First-principles data

compound & symmetry & system & theory & remark & result \\
\hline
Zn4SSeTe2 & I-42m & - & PBEsol+D3(BJ)+U & - & hole mass (harmonic mean over directions) 0.253 m_e \\
Sc2YAl2N5 & R3m & - & r²SCAN+D3(BJ) & - & hole mass (harmonic mean over directions) 0.428 m_e \\
Ba2AlIn3O8 & P3 & - & TASK & - & hole mass (harmonic mean over directions) 1.126 m_e \\
Ga2SSe2 & Imm2 & - & DFT-r2SCAN & - & hole mass (harmonic mean over directions) 1.115 m_e \\
AuGaTe2 & P1 & - & DFT-r2SCAN & doubtful: it relaxed to a cell whose proportions differ from the given one's by over 8% & hole mass (harmonic mean over directions) 0.710 m_e; shear modulus (Hill average) 8.78 GPa; Young's modulus (Hill average) 22.36 GPa; Poisson's ratio (Hill average) 0.273; longitudinal speed of sound in a polycrystal 2.009 km/s; transverse speed of sound in a polycrystal 1.123 km/s \\
Ca4As2BrI & R-3m & - & DFT-PBEsol & - & hole mass (harmonic mean over directions) 0.543 m_e; shear modulus (Hill average) 20.97 GPa; Young's modulus (Hill average) 52.27 GPa; elastic constant C11 70.15 GPa; elastic constant C12 21.36 GPa \\
NaInHfF6 & P312 & +1% equibiaxial strain in (10-10) & BLYP & - & hole mass (harmonic mean over directions) 1.676 m_e; energy relative to the unstrained cell 0.366 meV/atom; mean in-plane stress, positive in tension 0.282 GPa \\
Sr3Ca5Ni2S12 & R32 & -1.6% equibiaxial strain in (11-20) & DFT-PBEsol & doubtful: the gap is so narrow that the bands may be inverted & hole mass (harmonic mean over directions) 0.626 m_e \\
Na5CuSbAs & R3m & - & DFT-PBEsol & - & hole mass (harmonic mean over directions) 0.439 m_e; shear modulus (Hill average) 7.10 GPa; Young's modulus (Hill average) 19.50 GPa; elastic constant C11 46.12 GPa; elastic constant C12 23.09 GPa \\
PbCdSe2 & C2/m & - & DFT-r2SCAN & - & hole mass (harmonic mean over directions) 0.308 m_e \\
InGa2AlSbP3 & Pm & - & DFT-r2SCAN & - & hole mass (harmonic mean over directions) 0.206 m_e; highest zone-centre vibration of the computed cell 415.7 cm⁻¹; energy of mixing from Ga3AlSbP3 and In3AlSbP3 in the Pm structure -7.869 meV/atom \\
PbHgS2 & Pmc21 & - & HSE03 & doubtful & hole mass (harmonic mean over directions) 0.760 m_e \\
Pb3Zn2S5 & R3m & - & rVV10 & - & hole mass (harmonic mean over directions) 0.693 m_e \\
CsAuS2 & P4/mbm & - & BEEF-vdW & doubtful & hole mass (harmonic mean over directions) 1.379 m_e \\
CsRbLi4AsP & Pmm2 & - & rSCAN & doubtful & hole mass (harmonic mean over directions) 0.493 m_e \\
Na5H4Cl & Immm & - & r²SCAN+D4 & doubtful & hole mass (harmonic mean over directions) 1.984 m_e \\
Mg2Zn3Se5 & I-4m2 & - & r²SCAN+D4 & - & hole mass (harmonic mean over directions) 0.398 m_e \\
Nb2O5 & Pbam & - & DFT-PBEsol & - & hole mass (harmonic mean over directions) 4.655 m_e \\
SnGeSTe & Pm & ε_[010] = +3%, uniaxial & DFT-PBEsol & - & hole mass (harmonic mean over directions) 0.225 m_e \\
Na2HgSiS3Te & Cm & - & DFT-PBEsol & - & hole mass (harmonic mean over directions) 0.931 m_e; shear modulus (Hill average) 11.08 GPa; Young's modulus (Hill average) 29.74 GPa; Poisson's ratio (Hill average) 0.342; longitudinal speed of sound in a polycrystal 3.330 km/s \\
LaHfNbO6 & P312 & - & mTASK & doubtful: the run may have ended in a false, metastable or unconverged electronic or spin state & hole mass (harmonic mean over directions) 0.930 m_e \\
K2CdGeSe4 & I-4 & - & DFT (LDA) & - & hole mass (harmonic mean over directions) 0.528 m_e \\
YCoZn4 & F-43m & at 10 GPa & DFT-PBEsol & - & hole mass (harmonic mean over directions) 0.202 m_e \\
ScGaO3 & Pcca & - & r²SCAN+D3(BJ)-ATM & - & hole mass (harmonic mean over directions) 0.865 m_e \\
AuCd2AlTe4 & I-42m & - & DFT (LDA) & doubtful: the gap is so narrow that the bands may be inverted & hole mass (harmonic mean over directions) 0.087 m_e \\
Rb2PdH4 & I4/mmm & - & SOGGA & doubtful & hole mass (harmonic mean over directions) 7.382 m_e \\
4H-CdBr2 & - & freestanding sheet, 4L & HSE06+D3 & doubtful: two programs disagree under rVV10 & hole mass (harmonic mean over directions) 1.780 m_e \\
Na3LiH4S4 & P1 & - & DFT-PBEsol & doubtful & hole mass (harmonic mean over directions) 1.636 m_e \\
RbK3Sn2I12 & P1 & - & DFT-r2SCAN & doubtful & hole mass (harmonic mean over directions) 2.141 m_e \\
CaLa2ZrO6 & R3 & - & DFT-PBEsol & doubtful & hole mass (harmonic mean over directions) 2.245 m_e \\
CaOF & C2/m & +3.6% equibiaxial strain in (001) & DFT-HSE06 & doubtful: two programs disagree under PBEsol & hole mass (harmonic mean over directions) 6.483 m_e; energy relative to the unstrained cell 13.95 meV/atom \\
MgCd4Zn3S8 & P3m1 & ε_[0001] = -0.8%, uniaxial & DFT-r2SCAN & - & hole mass (harmonic mean over directions) 0.563 m_e; energy relative to the unstrained cell 0.468 meV/atom; uniaxial stress, positive in tension -0.710 GPa \\